DFT results

HSE06 run on Ba3SrHf2SeS7 (space group P1) (remark: doubtful: it includes the strain energy of another functional's geometry) finished: ΔE_mix vs. C2 Ba3SrHf2S8 and C2 Ba3SrHf2Se8 = 7.676 meV atom⁻¹